{"compound": "V₄NiGaC₂", "space_group": "P-6m2, hexagonal", "method": "r2SCAN meta-GGA", "cell volume V [Å³]": 90.08, "number of formula units Z": 1}
{"compound": "W₂N", "space_group": "P-31m, trigonal", "method": "MACE-MPA-0 (machine-learned potential)", "cell volume V (Z = 3) [Å³]": 112.9}
{"compound": "lonsdaleite Ge", "method": "r2SCAN meta-GGA", "cell volume V (4 atoms) [Å³]": 91.53}
{"compound": "La₃AlO₆", "space_group": "R-3, rhombohedral", "method": "DFT (PBE)", "cell volume V (hexagonal axes) [Å³]": 932.9, "number of formula units Z": 6, "volume per atom [Å³]": 15.55}
{"compound": "CaMgRh2N2", "space_group": "P4/mmm", "method": "r2SCAN meta-GGA", "cell volume V (Z = 1) [Å³]": 86.07}
{"compound": "cubic CaTiO3", "space_group": "Pm-3m", "method": "DFT (PBEsol)", "cell volume V [Å³]": 56.82, "number of atoms in the cell": 5}
{"compound": "Hf₂N₂Se", "space_group": "Immm, orthorhombic", "method": "HSE06 hybrid DFT", "cell volume V [Å³]": 172.7, "number of formula units Z": 2}
{"compound": "Rb₂MnIr₃O₁₂", "space_group": "R-3m, rhombohedral", "method": "r2SCAN meta-GGA", "cell volume V (hexagonal axes, Z = 3) [Å³]": 747.9}
{"compound": "Ca₂YSbO₆", "space_group": "P2₁/c, monoclinic", "method": "DFT (PBE)", "cell volume V (Z = 2) [Å³]": 268.6}
{"compound": "HfTa₂CN₂", "space_group": "P3m1, trigonal", "method": "PET-MAD-S 1.6 (machine-learned potential)", "cell volume V [Å³]": 67.40, "number of atoms in the cell": 6, "volume per atom [Å³]": 11.23}
{"compound": "Rh₃PtGe₂", "space_group": "Pmc2₁, orthorhombic", "method": "r2SCAN meta-GGA", "cell volume V (Z = 2) [Å³]": 170.9}
{"compound": "MnGaAl", "space_group": "P4₂/mmc, tetragonal", "method": "r2SCAN meta-GGA", "remark": "doubtful", "cell volume V [Å³]": 97.38, "number of formula units Z": 2}
{"compound": "rutile SnO₂", "method": "r2SCAN meta-GGA", "cell volume V (Z = 2) [Å³]": 72.87}
{"compound": "2H-SnS₂", "method": "optB86b-vdW", "cell volume V (3 atoms) [Å³]": 69.18, "volume per atom [Å³]": 23.06}
{"compound": "ZnAlSbTe", "space_group": "I212121", "method": "r2SCAN+rVV10", "cell volume V [Å³]": 459.8, "number of atoms in the cell": 16}
{"compound": "Ni2CuAl4", "space_group": "Cm", "method": "DFT (PBEsol)", "cell volume V [Å³]": 182.7, "number of formula units Z": 2}
{"compound": "InAl2GaAs2Sb2", "space_group": "Cm", "method": "N12", "cell volume V [Å³]": 427.1, "number of formula units Z": 2}
{"compound": "ordered Mg₀.₇₅Zn₀.₂₅O", "space_group": "Pmmm, orthorhombic", "method": "DFT-LDA", "cell volume V [Å³]": 73.60, "number of atoms in the cell": 8}
{"compound": "Li₃FeV(PO₄)₂(OH)₂", "space_group": "P1, triclinic", "method": "r2SCAN+U", "cell volume V [Å³]": 183.9, "number of atoms in the cell": 19}
{"compound": "HfNbC", "space_group": "Pmn2₁, orthorhombic", "method": "HSE03", "cell volume V [Å³]": 90.50, "number of formula units Z": 2}
{"compound": "ZrTi₃Nb₂Sb₂", "space_group": "I4mm, tetragonal", "method": "N12", "cell volume V [Å³]": 291.2, "number of formula units Z": 2}
{"compound": "HfSiO4", "space_group": "I41/amd", "method": "DFT (PBEsol)", "cell volume V [Å³]": 258.4, "number of atoms in the cell": 24}
{"compound": "ordered TiSi₁.₅Ge₀.₅", "space_group": "C2, monoclinic", "method": "DFT (PBEsol)", "cell volume V (12 atoms) [Å³]": 171.1}
{"compound": "RbPbIrH6", "space_group": "P3m1", "method": "r2SCAN meta-GGA", "cell volume V (9 atoms) [Å³]": 129.1}
{"compound": "PbPTe₃", "space_group": "R-3, rhombohedral", "method": "r2SCAN+rVV10", "cell volume V (hexagonal axes) [Å³]": 1019, "number of formula units Z": 6, "volume per atom [Å³]": 33.97}
{"compound": "SnGeO", "space_group": "Cmcm, orthorhombic", "method": "r2SCAN+rVV10", "cell volume V [Å³]": 2937, "number of atoms in the cell": 156, "volume per atom [Å³]": 18.83}
{"compound": "Rh16W7MoO48", "space_group": "Fmmm", "method": "r2SCAN meta-GGA", "cell volume V [Å³]": 3102, "number of formula units Z": 4}
{"compound": "PtIn6Ga2O8", "space_group": "Fm-3m", "method": "r2SCAN+rVV10", "cell volume V [Å³]": 999.6, "number of formula units Z": 4, "volume per atom [Å³]": 14.70}
{"compound": "CoSnF₄", "space_group": "I4/mcm, tetragonal", "method": "r2SCAN+U+rVV10", "cell volume V [Å³]": 331.2, "number of atoms in the cell": 24}
{"compound": "Nb₅Si₄", "space_group": "P6₃/mcm, hexagonal", "method": "r2SCAN meta-GGA", "cell volume V [Å³]": 282.1, "number of atoms in the cell": 18}
{"compound": "BiTe", "space_group": "P-3m1", "method": "DFT (PBEsol)", "cell volume V [Å³]": 403.6, "number of atoms in the cell": 12}
{"compound": "half-Heusler LuPdBi", "method": "DFT (PBEsol)", "cell volume V [Å³]": 282.0, "number of atoms in the cell": 12}